Crystal	Symmetry	Functional	Calculated band gap [eV]
S1 Se1 Si1	P21/c, No. 14	hybrid DFT (HSE06)	3.9